Computed values

cubic SbNa3 in Fm-3m by DFT-PBE -> unit-cell volume 428.9 Å³, number of atoms in the cell 16, volume per atom 26.81 Å³
K3Pb2CeSe6 in C2/m by r²SCAN+rVV10 -> unit-cell volume 728.6 Å³, number of formula units Z 2, volume per atom 30.36 Å³
In2TlAl2Sb5 in Imm2 by DFT (r2SCAN) -> unit-cell volume 662.6 Å³, number of atoms in the cell 20
BSiSbN4 in R3 by DFT-PBEsol -> unit-cell volume (hexagonal axes, Z = 3) 307.7 Å³
Sc3CoAl3Si2 in P-62m by DFT (r2SCAN) -> unit-cell volume (9 atoms) 147.7 Å³
Ba3La6CoCu2 in P-31m by DFT (r2SCAN) -> unit-cell volume (Z = 1) 468.5 Å³
zinc-blende indium monophosphide by PET-MAD-S 1.6+D3(BJ) (machine-learned potential) -> unit-cell volume (Z = 4) 202.8 Å³
BaCa2Sn in Cmcm by HISS -> unit-cell volume 652.9 Å³, number of atoms in the cell 16
ordered MgSe0.75S0.25 in P-43m by DFT-PBEsol -> unit-cell volume 201.6 Å³, number of atoms in the cell 8
W2Ru2Cu3Ni in Fmmm by DFT (r2SCAN) -> unit-cell volume (32 atoms) 416.3 Å³
zinc-blende indium monoarsenide in F-43m by CHGNet 0.3.0 (machine-learned potential) -> unit-cell volume 236.8 Å³, number of formula units Z 4
SnSi3 in P-6m2 by DFT (LDA) -> unit-cell volume 181.8 Å³, number of formula units Z 2